Formula	Symmetry	System	Theory	Vacuum work function [eV]
(100)-oriented MoHfSi surface	Pnma, No. 62	terminated by Si over Mo	DFT (r2SCAN)	4.69